DFT results

NiK2C2 (P-3m1, #164); r²SCAN; unit-cell volume 111.3 Å³; number of atoms in the cell 5
ZnCu6Au (P4/mmm, #123); r²SCAN; unit-cell volume (8 atoms) 100.0 Å³; volume per atom 12.50 Å³